Simulation summary

HfNbHS4 (space group P3m1) by r²SCAN+D4 -> total magnetic moment 0.00 μB/formula unit
Sr3MnN3H (space group P63/m) by r2SCAN meta-GGA (remark: the magnetic order is undecided) -> total spin moment per formula unit 1.00 μB